Simulation summary

formula & space group & functional & result \\
\hline
KAuI2 & R-3m & r2SCAN+rVV10 & cell volume (hexagonal axes, 12 atoms) 617.3 Å³ \\
NaLiHg2Bi2 & P-3m1 & DFT (r2SCAN) & unit cell volume 165.1 Å³; number of formula units Z 1 \\